{"formula": "wolframite-type manganese molybdate", "xc": "r²SCAN+U with independent particles and r²SCAN+U's gap, at long wavelengths", "static birefringence Δn (IPA)": 0.321, "index of refraction n(λ → ∞) at the independent-particle level": 2.63, "observed": "MnMoO4 (C2/m): refractive index = 2.11 (mean index, strongly birefringent)"}
{"formula": "bismuth(III) oxide", "sg": "Pccn", "xc": "r²SCAN with independent particles and HSE06's gap, at long wavelengths", "static birefringence Δn (IPA)": 0.115, "index of refraction n(λ → ∞) at the independent-particle level": 2.17, "observed": "Bi2O3 (P21/c): refractive index = 2.45 (at 589 nm)"}
{"formula": "monoclinic Cu2SiS3", "sg": "Cc", "xc": "an independent-particle absorption spectrum (r²SCAN, shifted to HSE06's gap)", "static birefringence Δn (IPA)": 0.040, "variation of the optical absorption onset with polarisation [eV]": 0.17, "index of refraction n(λ → ∞) at the independent-particle level": 2.68, "independent-particle electronic dielectric constant": 7.16, "calculated absorption onset offset E_onset − E_g [eV]": 0.11}
{"formula": "V₂CuCaO₇", "sg": "P2/c", "xc": "r²SCAN+U with independent particles and r²SCAN+U's gap, at long wavelengths", "static birefringence Δn (IPA)": 0.230, "index of refraction n(λ → ∞) at the independent-particle level": 2.13}
{"formula": "CdCu₂GeTe₂Se₂", "sg": "C2", "xc": "r²SCAN with independent particles and HSE06's gap, at long wavelengths", "static birefringence Δn (IPA)": 0.181, "index of refraction n(λ → ∞) at the independent-particle level": 3.18}